Simulation summary

formula	space group	theory	net magnetic moment per f.u. [Bohr magnetons]
Al$_3$FeHf$_3$Ge$_2$	#189	DFT (r2SCAN)	0.00